Calculated properties

## NbSe2 [P63/mmc], free-standing 2D crystal, number of layers: 1
PBE+D3(BJ) results
cleavage energy: 0.63 J/m2

## β-ZrNCl, free-standing 2D crystal, 2L
LDA results
cleavage energy: 0.16 J/m2

## PbZnO2 [P4mm], sheet, 3 layers
r2SCAN+rVV10 results
cleavage energy: 0.46 J/m2

## BN [P-6m2], free-standing 2D crystal, 3L
r2SCAN+rVV10 results
cleavage energy: 0.41 J/m2

## SnO [Pmn21], free-standing 2D crystal, 4L
PET-OMAD-S+D3(BJ) (machine-learned potential) results
cleavage energy: 0.63 J/m2

## Ge2SeTe [Pmc21], free-standing 2D crystal, 2L
r2SCAN+rVV10 results
remark: doubtful: the cells may differ in a second way, such as a distortion that only some of them made, so their differences needn't come from the stated change
cleavage energy: 0.52 J/m2

## HfS2 [P63/mmc], free-standing 2D crystal, 4L
PBE+D3(BJ) results
cleavage energy: 0.40 J/m2

## α-TeI, free-standing 2D crystal, number of layers: 1
MACE-MPA-0+D3(BJ) (machine-learned potential) results
cleavage energy: 0.30 J/m2